Calculations on Fe₄Ag₅ (space group I4/mmm, No. 139) with MACE-MPA-0 (machine-learned potential) yield a minimum optical phonon frequency ω_min at the Γ point (imaginary modes negative) of 57.06 1/cm.